Cs<sub>8</sub>Zn<sub>3</sub>BeTi<sub>4</sub>O<sub>16</sub> in #5, wavelength: 1064; at 1064 nm, r²SCAN carried to HSE06's gap by Miller's rule; highest phase-matchable effective SHG coefficient at 1064 nm: 0.00 pm/V; phase-matched second-harmonic figure of merit d_eff²/n³ at a fundamental wavelength of 1064 nm: 0.00 pm²/V²; powder SHG coefficient at 1064 nm: 3.72 pm/V; maximum second-order NLO coefficient d with the second harmonic co-polarized with the 1064 nm pump: 5.13 pm/V